Formula  Method  Remark  Film ε_∞,zz (z along the surface normal)
gallium oxide (0001) [R-3c] grown on titanium aluminide (101) [P4/mmm]  r²SCAN+rVV10  carriers leaked into the film; this method missed its lab check  3.98